| formula | symmetry | case | functional | result |
|---|---|---|---|---|
| Si2ON2 | Cmc21 | N on O's site | DFT-HSE06 | transition level ε(0/−1) measured from the VBM 2.13 eV; transition level ε(0/−1) measured down from the CBM 4.46 eV |
| monoclinic gallium sesquioxide | - | complex of Ca at the Ga position and Zn at the Ga position | DFT-r2SCAN | transition level ε(0/−1) measured from the VBM 0.32 eV; transition level ε(−1/−2) measured from the VBM 0.86 eV |
| alpha-aluminum(III) oxide | R-3c | complex of C at the O position and Si at the Al position | DFT-HSE06 | transition level ε(0/−1) measured from the VBM 4.78 eV; transition level ε(0/−1) measured down from the CBM 3.33 eV; transition level ε(−1/−3) measured from the VBM 7.56 eV; transition level ε(−1/−3) measured down from the CBM 0.55 eV |
| GaN (gallium mononitride) | - | complex of F at the N position and Mn at the Ga position | DFT-HSE06 | transition level ε(+2/+1) measured from the VBM 0.70 eV; transition level ε(+2/+1) measured down from the CBM 2.50 eV; transition level ε(+1/−1) measured from the VBM 3.06 eV; transition level ε(+1/−1) measured down from the CBM 0.13 eV |